Computed values

Compound	Symmetry	Functional	Remark	Result
Be7Mg8SnTe16	I-4	HSEsol	-	magnetic moment 0.00 μB per formula unit
AlCoFe2	Immm	DFT-r2SCAN	-	magnetic moment per formula unit 6.43 μB
BaGeSi	P213	DFT-r2SCAN	-	magnetic moment 0.00 μB/formula unit
C4N6Sc5Th2Zr3	Cm	DFT-r2SCAN	-	net moment 0.00 μB per formula unit
Sm2Zn7	Cmcm	DFT-PBE	4f moments left out	total magnetic moment 0.00 μB/formula unit
MoO7Te2	P21/c	DFT-r2SCAN	-	total spin moment 0.00 μB/formula unit
Mn2CoAl3	P4/mmm	DFT-r2SCAN	-	total spin moment 0.00 μB/formula unit
CuGdLiTe4	P4/nmm	r2SCAN+rVV10	the magnetic order is undecided	net moment per formula unit 0.00 μB
BiO6Sc2Ti	R3	DFT-PBEsol	another spin order may be lower	net magnetic moment per formula unit 0.95 μB
Ba4CdPb6	P-6m2	r2SCAN+rVV10	-	net moment 0.00 μB per formula unit
spinel ZnIn2O4	Fd-3m	r2SCANh	-	net magnetic moment 0.00 μB per formula unit
C3CsMnN3	Fm-3m	DFT-r2SCAN	-	net moment per formula unit 0.00 μB
CdSc2Te4	Fd-3m	r2SCAN+rVV10	-	total magnetic moment per formula unit 0.00 μB
S32Si15Sn	I-4	B3LYP	-	total magnetic moment 0.00 μB per formula unit
AlIn2N3	I-4m2	r2SCAN+rVV10	-	magnetic moment 0.00 μB per formula unit
RhSiV6	Pm-3	DFT-r2SCAN	-	magnetic moment per formula unit 0.00 μB
SiTi3	I-4	DFT-r2SCAN	-	total spin moment per formula unit 0.00 μB
VAs2	C2/m	r2SCAN+rVV10	-	net moment 0.00 μB per formula unit
FeB-type MnB	Pnma	DFT-PBE	-	magnetic moment 1.85 μB per formula unit
B1 SZn	-	DFT-HSE06	-	net magnetic moment 0.00 μB per formula unit
AsO4Tl3	P-43m	DFT-r2SCAN	-	net moment 0.00 μB per formula unit
FePb4S14Sb6	P21/c	rVV10	-	net moment per formula unit 0.00 μB
Ga5InN4	R-3m	DFT-r2SCAN	-	total magnetic moment per formula unit 0.00 μB
Ba3O15Rb2Ta2W2	P-3m1	DFT-r2SCAN	-	magnetic moment 0.00 μB per formula unit